First-principles data

TiNiSi₃ (space group Cmmm) by DFT (PBEsol) -> unit cell volume (20 atoms) 280.0 Å³, volume per atom 14.00 Å³
Fe₃CoNi₂ (space group Cmmm) by r2SCAN meta-GGA -> conventional cell volume 272.9 Å³, number of formula units Z 4
Nb₂PtSi₂ (space group C2/m) by r2SCAN meta-GGA -> volume of the conventional unit cell (20 atoms) 310.2 Å³
Hf2ZrNbO8 (space group P-42m) by MACE-MPA-0 (machine-learned potential) -> volume of the conventional unit cell 135.0 Å³, number of atoms in the cell 12, volume per atom 11.25 Å³
BNbO₄ (space group F4̄3m) by MS2 -> cell volume (24 atoms) 434.0 Å³
V7Te (space group Pm-3) by r2SCAN meta-GGA -> unit cell volume 113.0 Å³, number of atoms in the cell 8
BaYPdNiO₅ (space group P4mm) by PET-OMat-S (machine-learned potential) -> cell volume V (Z = 1) 122.1 Å³, volume per atom 13.56 Å³
Na₂GeBr₄ (space group Cmmm) by DFT (PBEsol) -> unit cell volume 408.2 Å³, number of atoms in the cell 14
Pb₃O₂(SO₄) (space group Cmcm) by r2SCAN+rVV10 -> unit cell volume 700.0 Å³, number of atoms in the cell 40
Sc₂BiSbSe₂ (space group P4mm) by DFT (PBEsol) -> volume of the unit cell (6 atoms) 143.1 Å³
GePb₃C₃Sn (space group Amm2) by BEEF-vdW -> conventional cell volume (16 atoms) 356.3 Å³
LaIrAg (space group Imma) by HISS+SOC -> volume of the unit cell 245.1 Å³, number of atoms in the cell 12
Ca₃Cu₄Zn₄ (space group Immm) by r2SCAN meta-GGA -> unit-cell volume (22 atoms) 404.1 Å³
HfZr₂Ni₃Al₃ (space group Amm2) by DFT (PBEsol) -> conventional cell volume 278.1 Å³, number of atoms in the cell 18
MgIn (space group P4/mmm) by DFT (PBE) -> unit cell volume (Z = 1) 46.66 Å³, volume per atom 23.33 Å³
Li₂Sn₅ (space group P4/mbm) by DFT (PBE) -> conventional cell volume 342.9 Å³, number of formula units Z 2